DFT results

When Ru$_{2}$Ge in Immm is calculated with PET-MAD-S 1.6 (machine-learned potential), the unit-cell volume is 85.91 Å³ and the number of formula units Z is 2.

We ran PBEsol on Pt3Au2Ga2 in R-3m and found that its conventional cell volume (hexagonal axes) is 340.0 Å³ and its number of formula units Z is 3.

We ran r2SCAN on Sr$_{5}$Ti$_{2}$N$_{6}$ in C2/c and found that its volume of the unit cell (52 atoms) is 961.0 Å³.

We ran SevenNet-0 (machine-learned potential) on gamma-CuBr in F$\bar{4}$3m and found that its unit-cell volume (8 atoms) is 184.9 Å³ and its volume per atom is 23.12 Å³.

When Li$_{2}$MnGe in P4/nmm is calculated with PBE, the unit cell volume is 112.8 Å³, the number of formula units Z is 2 and the volume per atom is 14.10 Å³.

When ScBi$_{2}$AlO$_{6}$ in R3 is calculated with r2SCAN, the unit cell volume (hexagonal axes) is 392.3 Å³ and the number of atoms in the cell is 30.

We ran PBEsol on Hf$_{4}$N$_{3}$ in I4/mmm and found that its volume of the unit cell (14 atoms) is 182.2 Å³.

We ran LDA on SnWO$_{5}$ in I4mm and found that its unit cell volume is 259.6 Å³, its number of formula units Z is 2 and its volume per atom is 18.54 Å³.

We ran r2SCAN on ScV$_{2}$Fe$_{9}$ in R$\bar{3}$m and found that its unit cell volume (hexagonal axes, Z = 3) is 478.4 Å³ and its volume per atom is 13.29 Å³.

When zinc-blende SiGe is calculated with HSE06, the cell volume is 171.1 Å³, the number of formula units Z is 4 and the volume per atom is 21.38 Å³.

We ran PBEsol on PdZnF$_{4}$ in I$\bar{4}$ and found that its cell volume V is 185.4 Å³ and its number of atoms in the cell is 12.

When ordered NbAs$_{0.5}$P$_{0.5}$ in P$\bar{6}$m2 is calculated with PBEsol, the cell volume V (4 atoms) is 65.32 Å³.

We ran PET-OMAD-S+D3(BJ) (machine-learned potential) on Ag$_{2}$GaBSe$_{4}$ in I$\bar{4}$ and found that its cell volume (16 atoms) is 331.2 Å³ and its volume per atom is 20.70 Å³.

When NbMoSi$_{4}$C$_{6}$ in Pmm2 is calculated with PBEsol, the conventional cell volume is 135.7 Å³, the number of formula units Z is 1 and the volume per atom is 11.31 Å³.

We ran r2SCAN on Y2Pt3Si in P6/mmm and found that its unit-cell volume is 240.1 Å³, its number of atoms in the cell is 12 and its volume per atom is 20.01 Å³.

We ran PET-OMat-S (machine-learned potential) on Ag$_{2}$CuZn in C2/m and found that its unit cell volume (8 atoms) is 125.1 Å³.